Simulation summary

Q: What does DFT-PBEsol give for TiTaNbMo6 (space group Fmm2, #42)?
A: The volume of the unit cell (36 atoms) is 567.5 Å³.

Task: estimate the PBEsol+D3(BJ) result for Sr2BiSbO6 (space group R3, #146).
Answer: volume of the unit cell (hexagonal axes) 461.7 Å³ and number of atoms in the cell 30

Q: What does rev-vdW-DF2 give for PdNiAgSn (space group I-4m2, #119)?
A: The volume of the unit cell (8 atoms) is 126.1 Å³.

Task: estimate the DFT-r2SCAN result for Be5Co (space group F-43m, #216).
Answer: volume of the unit cell 191.3 Å³, number of atoms in the cell 24 and volume per atom 7.971 Å³

Q: What does PBE+D3(BJ) give for ordered W0.5Mo0.5S2 (space group P-6m2, #187)?
A: The volume of the unit cell is 104.2 Å³ and the number of atoms in the cell is 6.

Task: estimate the HSE06+D3(BJ) result for ZrSnS3Se (space group P3m1, #156).
Answer: volume of the unit cell (Z = 1) 133.6 Å³

Q: What does DFT (LDA) give for Ge2SiC (space group P-6m2, #187)?
A: The volume of the unit cell (4 atoms) is 81.33 Å³ and the volume per atom is 20.33 Å³.

Q: What does DFT-PBEsol give for PtTeO (space group P4/mmm, #123)?
A: The volume of the unit cell (3 atoms) is 50.99 Å³.

Q: What does DFT-r2SCAN give for rock-salt stannous telluride?
A: The volume of the unit cell is 258.3 Å³, the number of formula units Z is 4 and the volume per atom is 32.29 Å³.

Task: estimate the optB88-vdW result for InGaNSb (space group R3m, #160).
Answer: volume of the unit cell (hexagonal axes, Z = 3) 274.6 Å³

Q: What does DFT-r2SCAN give for CdZrF6 (space group Fm-3m)?
A: The volume of the unit cell (Z = 4) is 606.3 Å³.

Q: What does DFT-HSE06 give for CsAuH3 (space group I4/mmm, #139)?
A: The volume of the unit cell (20 atoms) is 390.1 Å³.

Q: What does SevenNet-l3i5 (machine-learned potential) give for B1 indium mononitride?
A: The volume of the unit cell (Z = 4) is 104.5 Å³.

Task: estimate the DFT-r2SCAN result for Hf2TiPt9 (space group P4/mmm).
Answer: volume of the unit cell (12 atoms) 189.0 Å³

Task: estimate the DFT-r2SCAN result for K4ZnU3N8 (space group R-3m, #166).
Answer: volume of the unit cell (hexagonal axes) 780.5 Å³, number of atoms in the cell 48 and volume per atom 16.26 Å³

Q: What does MACE-MPA-0 (machine-learned potential) give for TaRhNiCu (space group I-4m2)?
A: The volume of the unit cell (Z = 2) is 109.5 Å³.